Simulation summary

When monoclinic RbGdP₄O₁₂ [No. 14] is calculated with r2SCAN meta-GGA, the effective density of valence states at 300 K is 1.2e+21 per cm³, the distance to the next valence band of its spin is 0.00 eV and the distance to the valence top of the other spin is 0.03 eV.
When monoclinic BaCr(PO₄)₂ [No. 12] is calculated with r2SCAN+U, the effective density of valence states at 300 K is 2.3e+20 per cm³, the distance to the next valence band of its spin is 0.27 eV and the distance to the valence top of the other spin is 0.43 eV.
When Ba3Sc2PuO9 [P-3m1] is calculated with r2SCAN meta-GGA, the effective density of valence states at 300 K is 7.3e+19 per cm³, the distance to the next valence band of its spin is 0.86 eV and the distance to the valence top of the other spin is 0.89 eV.
We ran r2SCAN+rVV10 on monoclinic GdAg₃Br₆ [No. 5] and found that its effective density of valence states at 300 K is 1.3e+20 per cm³, its distance to the next valence band of its spin is 0.09 eV and its distance to the valence top of the other spin is 0.01 eV.
We ran r2SCAN+U+rVV10 on KCoFe2Cl8 [P1] and found that its effective density of valence states at 300 K is 5.7e+20 per cm³, its distance to the next valence band of its spin is 1.23 eV and its distance to the valence top of the other spin is 0.96 eV.
We ran r2SCAN meta-GGA on monoclinic Ba₂CePuO₆ [No. 14] and found that its effective density of valence states at 300 K is 4.9e+20 per cm³, its distance to the next valence band of its spin is 0.00 eV and its distance to the valence top of the other spin is 1.67 eV.
We ran r2SCAN meta-GGA on rhombohedral KTc(SO₄)₂ [No. 148] and found that its effective density of valence states at 300 K is 6.7e+20 per cm³ and its distance to the valence top of the other spin is 0.78 eV.